Computed values

r2SCAN with HSE06 band edges run on O4 W1 Zn2 (No. 15) finished: n-type doping limit below the CBM = 0.41 eV